DFT results

Crystal & Symmetry & Functional & Mean atomic volume [Å³/atom] \\
\hline
Rb2BrF7 & C2/c & r2SCAN & 16.7 \\
Mo4Ta3Ti & P4/mmm & r2SCAN & 16.4 \\
ZnIrCa6 & Amm2 & r2SCAN & 31.7 \\
Mg2ZnO3 & I4/mmm & r2SCAN & 9.4 \\
In2MgSiO6 & R-3 & LDA & 9.9 \\
PtScGe & P-62m & r2SCAN & 17.3 \\
IrCo2Ta & I-4m2 & r2SCAN & 13.3 \\
Co2Ir & Cmcm & r2SCAN & 12.2 \\